First-principles data

MACE-MPA-0 (machine-learned potential) run on La4O (space group Pm-3m) finished: volume = 28.3 Å³/atom
r²SCAN run on Al8C3N4 (space group R-3m), dilute O replacing N (O_N) (remark: with a chemical potential of -3.26 eV for the replaced atom) finished: heat of solution from its element = -5.46 eV